Calculated properties

| compound | symmetry | functional | result |
|---|---|---|---|
| La2YZnTe5 | Cmc2_1 | r2SCAN+rVV10 | principal component of the electric field gradient at the yttrium site -0.91 ×10²¹ V/m²; Y-site field-gradient asymmetry parameter 0.29; principal component of the electric field gradient at the zinc site 3.35 ×10²¹ V/m²; Zn-site field-gradient asymmetry parameter 0.37; magnitude of the Zn quadrupole coupling constant 9.89 MHz; highest nuclear quadrupole resonance frequency of zinc 2.89 MHz |
| LuNi2Si2 | I4/mmm | r2SCAN | principal component of the electric field gradient at the lutetium site -1.55 ×10²¹ V/m²; Lu-site field-gradient asymmetry parameter 0.00; magnitude of the Lu quadrupole coupling constant 130 MHz; highest nuclear quadrupole resonance frequency of lutetium 27.9 MHz; principal component of the electric field gradient at the nickel site 0.27 ×10²¹ V/m²; Ni-site field-gradient asymmetry parameter 0.00 |
| Ba2Sr6RhPd | Fm-3m | r2SCAN | principal component of the electric field gradient at the barium site 0.00 ×10²¹ V/m²; principal component of the electric field gradient at the strontium site -7.86 ×10²¹ V/m²; Sr-site field-gradient asymmetry parameter 0.00; magnitude of the Sr quadrupole coupling constant 57.9 MHz; highest nuclear quadrupole resonance frequency of strontium 9.66 MHz; principal component of the electric field gradient at the rhodium site 0.00 ×10²¹ V/m² |
| Sr2AlSnTe5 | Cmc21 | r2SCAN+rVV10 | principal component of the electric field gradient at the aluminum site -0.85 ×10²¹ V/m²; Al-site field-gradient asymmetry parameter 0.83; magnitude of the Al quadrupole coupling constant 3.02 MHz; highest nuclear quadrupole resonance frequency of aluminum 0.821 MHz; principal component of the electric field gradient at the tin site -3.52 ×10²¹ V/m²; Sn-site field-gradient asymmetry parameter 0.66 |
| Ag2Au6In | C2/m | r2SCAN | principal component of the electric field gradient at the silver site -1.65 ×10²¹ V/m²; Ag-site field-gradient asymmetry parameter 0.02; principal component of the electric field gradient at the indium site -2.56 ×10²¹ V/m²; In-site field-gradient asymmetry parameter 0.35; magnitude of the In quadrupole coupling constant 47.9 MHz; highest nuclear quadrupole resonance frequency of indium 7.90 MHz |
| K3Ce3PuSe8 | R-3m | r2SCAN+rVV10 | principal component of the electric field gradient at the potassium site -1.10 ×10²¹ V/m²; K-site field-gradient asymmetry parameter 0.31; magnitude of the K quadrupole coupling constant 1.60 MHz; highest nuclear quadrupole resonance frequency of potassium 0.815 MHz |
| Rb4MnAs2S8 | P-1 | r2SCAN+rVV10 | principal component of the electric field gradient at the manganese site 1.70 ×10²¹ V/m²; Mn-site field-gradient asymmetry parameter 0.50; magnitude of the Mn quadrupole coupling constant 13.5 MHz; highest nuclear quadrupole resonance frequency of manganese 3.89 MHz |
| TiFeAl | Pnma | r2SCAN | principal component of the electric field gradient at the titanium site 1.91 ×10²¹ V/m²; Ti-site field-gradient asymmetry parameter 0.06; magnitude of the Ti quadrupole coupling constant 11.4 MHz; highest nuclear quadrupole resonance frequency of titanium 2.45 MHz; principal component of the electric field gradient at the iron site 5.65 ×10²¹ V/m²; Fe-site field-gradient asymmetry parameter 0.05 |